Crystal, Space group, Method, Unit-cell volume (8 atoms) [Å³], Volume per atom [Å³]
TiIr4Zn2Ge, P4/mmm, r2SCAN, 111.0, 13.87